r2SCAN predicts that BeSe (P42/mnm) has a lowest q = 0 optical phonon frequency ν_opt (minus sign if imaginary) of 41.59 cm^-1, an isobaric heat capacity at 300 K of 40.28 J/(mol K) and an entropy (298.15 K) of 44.78 J/(mol K).